At the r2SCAN+rVV10 level, CsLa2Th2Ni4 (Immm, #71) shows a cell volume V (Z = 2) of 493.4 Å³ and a volume per atom of 27.41 Å³.

At the r2SCAN+U level, Cs5CoCl4F4 (P4/mmm, #123) shows a cell volume V (Z = 1) of 373.5 Å³.

At the HSEsol level, wulfenite (PbMoO4) (I41/a, #88) shows a cell volume V of 349.2 Å³ and a number of atoms in the cell of 24.

According to PBE, BaCa4Si3 (P4/mmm, #123) has a cell volume V (8 atoms) of 241.8 Å³.

According to rigid-ion Morse (force field), BaSrZr2O6 (Amm2) (remark: doubtful) has a cell volume V of 291.5 Å³ and a number of atoms in the cell of 20.

According to r²SCAN, Rh4Sn3As (R3, #146) has a cell volume V (hexagonal axes) of 405.8 Å³ and a number of atoms in the cell of 24.

At the PET-MAD-S 1.6 (machine-learned potential) level, ordered Al0.25In0.5Ga0.25N (Pm, #6) shows a cell volume V (8 atoms) of 105.2 Å³.

At the PBE level, HfPtGa (P63/mmc, #194) shows a cell volume V (6 atoms) of 103.2 Å³ and a volume per atom of 17.20 Å³.

At the r²SCAN level, FeTaO4 (Pmc21) shows a cell volume V of 144.4 Å³, a number of formula units Z of 2 and a volume per atom of 12.03 Å³.

According to PBEsol, B2 ZrRu (Pm-3m, #221) has a cell volume V of 33.75 Å³ and a number of formula units Z of 1.

At the r2SCAN+D3(BJ)+SOC level, elpasolite Cs2AgInCl6 shows a cell volume V (Z = 4) of 1141 Å³.

According to MS0, Y2ZrIr3 (P4/mmm, #123) has a cell volume V of 114.6 Å³ and a number of formula units Z of 1.

According to PET-OMAD-S (machine-learned potential), Ga4N2PAs (I-42m, #121) has a cell volume V (Z = 2) of 253.8 Å³ and a volume per atom of 15.86 Å³.

According to r²SCAN, Pb5Bi2OSe (P4/mmm, #123) has a cell volume V of 270.7 Å³ and a number of formula units Z of 1.

According to PBEsol, HgAlGaSe2Te2 (C2, #5) has a cell volume V of 399.8 Å³ and a number of atoms in the cell of 14.

At the HSE06 level, Cu2SnS3 (Imm2, #44) shows a cell volume V (12 atoms) of 244.3 Å³.

At the r2SCAN+rVV10 level, Bi2WTe5 (P-1, #2) shows a cell volume V (Z = 10) of 2689 Å³.

According to PBE, Ir3NiGe2Si2 (Pm) has a cell volume V of 118.6 Å³ and a number of formula units Z of 1.

According to PET-MAD-S 1.6 (machine-learned potential), Pb2Si (P3m1, #156) has a cell volume V of 203.2 Å³ and a number of atoms in the cell of 6.

According to PBEsol, SnSi9 (Imm2, #44) has a cell volume V of 424.8 Å³, a number of formula units Z of 2 and a volume per atom of 21.24 Å³.

According to r²SCAN, NaAgSiF6 (P21/c, #14) has a cell volume V (36 atoms) of 448.6 Å³ and a volume per atom of 12.46 Å³.

At the r²SCAN level, Ca2Fe4Si3As (Amm2, #38) shows a cell volume V (Z = 2) of 325.2 Å³.

According to r²SCAN, Sc5TaCo6 (Immm, #71) has a cell volume V of 365.8 Å³, a number of formula units Z of 2 and a volume per atom of 15.24 Å³.

At the PBEsol level, Nb2WAl (P4/mmm, #123) shows a cell volume V of 66.29 Å³, a number of formula units Z of 1 and a volume per atom of 16.57 Å³.

According to r²SCAN, SrCa4Pd5 (P4/mmm, #123) has a cell volume V of 222.4 Å³ and a number of formula units Z of 1.

At the HSE06 level, NbMn4Cd (F-43m, #216) shows a cell volume V (24 atoms) of 428.0 Å³.

At the PBE level, ordered Cd0.5Zn0.5H2 (Cmmm, #65) shows a cell volume V (12 atoms) of 124.1 Å³.

According to r²SCAN, TiTa2Nb2 (C2/m, #12) has a cell volume V of 178.4 Å³ and a number of atoms in the cell of 10.

At the HSE06 level, Cd2ZnSe2Te (I-4m2, #119) shows a cell volume V of 346.3 Å³ and a number of formula units Z of 2.

At the revTPSS level, YVSe4 (I41/a, #88) shows a cell volume V of 598.7 Å³ and a number of formula units Z of 4.

According to PBEsol, Sc2O2Se (I4/mmm, #139) has a cell volume V of 144.1 Å³ and a number of formula units Z of 2.

According to PET-MAD-S 1.6 (machine-learned potential), gamma-TiH (P42/mmc) has a cell volume V of 39.55 Å³ and a number of formula units Z of 2.